| Crystal | Symmetry | Functional | Result | measured |
|---|---|---|---|---|
| K2PrBr5 | Pnma | r2SCAN+rVV10 | G 11.8 GPa; tensile modulus 29.9 GPa; Poisson coefficient 0.26; mass per unit volume 4.07 g/cm3; bulk modulus B 20.5 GPa; universal anisotropy 0.38 | - |
| ZrRhPdIn | F-43m | r2SCAN meta-GGA | G 36.9 GPa; tensile modulus 103 GPa; Poisson coefficient 0.40; mass per unit volume 9.91 g/cm3; bulk modulus B 166 GPa; universal anisotropy 3.2 | - |
| tantalum iridium boride (Ta₇Ir₆B₈) | P6/m | r2SCAN meta-GGA | G 145 GPa; tensile modulus 379 GPa; Poisson coefficient 0.30; mass per unit volume 16.7 g/cm3; bulk modulus B 321 GPa; universal anisotropy 1.5 | - |
| intermetallic Sr₂Bi | I4/mmm | r2SCAN+rVV10 | G 21.3 GPa; tensile modulus 51.0 GPa; Poisson coefficient 0.20; mass per unit volume 5.49 g/cm3; bulk modulus B 27.6 GPa; universal anisotropy 0.19 | density = 5.75 g/cm³ (La2Sb type, X-ray diffraction) |
| intermetallic ZrNbAl₆ | P4/mmm | r2SCAN meta-GGA | G 105 GPa; tensile modulus 245 GPa | - |
| intermetallic Mn₂Pd₆Cu | P4₂/mnm | r2SCAN meta-GGA | G 55.6 GPa; tensile modulus 150 GPa; Poisson coefficient 0.34; mass per unit volume 10.3 g/cm3; bulk modulus B 161 GPa; universal anisotropy 1.5 | - |
| Cu3GaCr8Se16 | R3m | r2SCAN meta-GGA | G 31.7 GPa; tensile modulus 84.0 GPa; Poisson coefficient 0.32; mass per unit volume 5.67 g/cm3; bulk modulus B 79.5 GPa; universal anisotropy 0.04 | - |
| intermetallic Ru₂RhAl₃ | Cmmm | r2SCAN meta-GGA | G 122 GPa; tensile modulus 309 GPa; Poisson coefficient 0.27; mass per unit volume 8.08 g/cm3; bulk modulus B 219 GPa; universal anisotropy 0.03 | - |
| intermetallic ScMgAgGa | F-43m | r2SCAN meta-GGA | G 37.4 GPa; tensile modulus 96.8 GPa; Poisson coefficient 0.30; mass per unit volume 5.55 g/cm3; bulk modulus B 78.8 GPa; universal anisotropy 1.7 | - |
| intermetallic Hf₂TiZn₅ | I4/mmm | r2SCAN meta-GGA | G 49.2 GPa; tensile modulus 129 GPa; Poisson coefficient 0.32; mass per unit volume 9.50 g/cm3; bulk modulus B 117 GPa; universal anisotropy 3.4 | - |
| intermetallic Pt₂AuSn₆ | P-31m | r2SCAN meta-GGA | G 14.5 GPa; tensile modulus 41.0 GPa; Poisson coefficient 0.41; mass per unit volume 9.59 g/cm3; bulk modulus B 79.4 GPa; universal anisotropy 6.8 | - |
| BaY2Se4 | Cmcm | r2SCAN+rVV10 | G 29.0 GPa; tensile modulus 74.4 GPa; Poisson coefficient 0.28; mass per unit volume 5.20 g/cm3; bulk modulus B 56.7 GPa; universal anisotropy 0.42 | BaY2Se4 (CaFe2O4 type, Pnma): density = 5.17 g/cm³ (X-ray) |